DFT results

| formula | space group | theory | result |
|---|---|---|---|
| Ga3AlP2As2 | R3m | PBEsol | unit cell volume (hexagonal axes) 514.0 Å³; number of atoms in the cell 24; volume per atom 21.42 Å³ |
| CuGaS2 | P3m1 | MACE-MPA-0 (machine-learned potential) | unit cell volume 77.36 Å³; number of formula units Z 1; volume per atom 19.34 Å³ |
| Sr2CN2H2 | P-3m1 | HSE06 | unit cell volume (Z = 1) 119.0 Å³ |
| Ir3La | R-3m | optB86b-vdW | unit cell volume (hexagonal axes, 36 atoms) 664.9 Å³ |
| Bi4SSe4Te | Cm | rev-vdW-DF2 | unit cell volume 591.4 Å³; number of atoms in the cell 20 |
| IrV | Pm-3m | r2SCAN | unit cell volume 28.31 Å³; number of atoms in the cell 2 |
| NiZn2Al | P63/mmc | PBEsol | unit cell volume 107.9 Å³; number of atoms in the cell 8 |
| B5H21Mg3 | Cc | r2SCAN | unit cell volume 1141 Å³; number of formula units Z 4 |
| Ta2NbW3Mo6 | Immm | r2SCAN | unit cell volume 388.1 Å³; number of formula units Z 2; volume per atom 16.17 Å³ |
| paraelectric LiO3Ta | - | SevenNet-l3i5 (machine-learned potential) | unit cell volume (hexagonal axes) 329.7 Å³; number of atoms in the cell 30 |
| Ni8Ti3Zr | Immm | r2SCAN | unit cell volume 304.7 Å³; number of formula units Z 2 |
| Au3Mg4 | Fmmm | r2SCAN | unit cell volume (Z = 4) 518.1 Å³; volume per atom 18.50 Å³ |
| cubic HOY | F-43m | MACE-MPA-0 (machine-learned potential) | unit cell volume 144.3 Å³; number of formula units Z 4 |
| Se4Sn3Zn | Amm2 | PBEsol | unit cell volume 400.9 Å³; number of formula units Z 2 |
| GaIr6Mo | P4/mmm | OFR2 | unit cell volume (Z = 1) 113.6 Å³ |
| Hf3Mn3Ru4Ir2 | P4/mmm | r2SCAN | unit cell volume 184.9 Å³; number of formula units Z 1; volume per atom 15.41 Å³ |
| Er2Os | Pnma | r2SCAN | unit cell volume (Z = 4) 274.7 Å³; volume per atom 22.89 Å³ |
| Ti4Zr | I4/m | BEEF-vdW | unit cell volume 184.5 Å³; number of formula units Z 2; volume per atom 18.45 Å³ |
| GaIn3N4 | Cm | PET-OMat-S (machine-learned potential) | unit cell volume (16 atoms) 239.2 Å³ |
| Ti | Fm-3m | EAM (force field) | unit cell volume (4 atoms) 71.71 Å³ |
| ErSBr | Pmmn | rVV10 | unit cell volume (Z = 2) 172.6 Å³; volume per atom 28.77 Å³ |
| C2MoSi | P6_3mc | PBE | unit cell volume (Z = 2) 93.89 Å³ |
| AgGePd5 | P4/mmm | r2SCAN | unit cell volume 111.1 Å³; number of formula units Z 1; volume per atom 15.87 Å³ |
| PTeZr | Immm | r2SCAN | unit cell volume (12 atoms) 280.3 Å³ |